Computed values

TlAuCl₄ in P1̄ / r²SCAN+rVV10 / cell volume: 163.2 Å³ / number of atoms in the cell: 6
CuAsTeSe in Pmc2₁ / r²SCAN+rVV10 / unit cell volume: 399.7 Å³ / number of formula units Z: 4 / volume per atom: 24.98 Å³
Pd₃In₂Sn₃ in R3̄m / r2SCAN meta-GGA / unit cell volume (hexagonal axes): 493.4 Å³ / number of atoms in the cell: 24
W₂RuNi₂Si₄ in P3m1 / DFT-LDA / volume of the unit cell (9 atoms): 129.0 Å³